Simulation summary

When glassy (SiO2)0.718(Al2O3)0.282 is calculated with r²SCAN (remark: a learned potential made the glass), the dielectric constant κ (static) is 5.100.
When amorphous Si74Y26 oxynitride with 58% N is calculated with r²SCAN (remark: a learned potential made the glass), the dielectric constant κ (static) is 10.407.
When glassy (Al2O3)0.485(HfO2)0.462(Nb2O5)0.054 is calculated with r²SCAN (remark: a learned potential made the glass), the dielectric constant κ (static) is 13.004.
We ran r²SCAN on glassy (Al2O3)0.418(TiO2)0.44(SiO2)0.142 (remark: a learned potential made the glass) and found that its dielectric constant κ (static) is 11.665.
When glassy (SiO2)0.969(La2O3)0.031 is calculated with r²SCAN (remark: a learned potential made the glass), the dielectric constant κ (static) is 4.270.
When glassy Si0.5Al0.25Y0.25O0.97N0.52 is calculated with r²SCAN (remark: a learned potential made the glass), the dielectric constant κ (static) is 10.6.
We ran r²SCAN on glassy (SnO2)0.883(Al2O3)0.117 (remark: a learned potential made the glass) and found that its dielectric constant κ (static) is 13.110.
We ran r²SCAN on glassy Hf0.37Zr0.33Al0.3O1.46N0.26 (remark: a learned potential made the glass) and found that its dielectric constant κ (static) is 19.764.
When amorphous Ti65Zr27Si8 oxide is calculated with r²SCAN (remark: a learned potential made the glass), the dielectric constant κ (static) is 25.852.
We ran r²SCAN on glassy (Al2O3)0.252(Nb2O5)0.073(TeO2)0.675 (remark: a learned potential made the glass) and found that its dielectric constant κ (static) is 14.793.
We ran r²SCAN on glassy (SnO2)0.824(Al2O3)0.176 (remark: a learned potential made the glass) and found that its dielectric constant κ (static) is 12.7.
When glassy Ge30Sb17Se25S28 (at.%) is calculated with r²SCAN (remark: a learned potential made the glass), the dielectric constant κ (static) is 17.219.
We ran r²SCAN on glassy Si0.73Al0.27O0.87N0.66 (remark: a learned potential made the glass) and found that its dielectric constant κ (static) is 6.973.
We ran r²SCAN on glassy Ge30Sb15Te18Se37 (at.%) (remark: a learned potential made the glass) and found that its dielectric constant κ (static) is 21.911.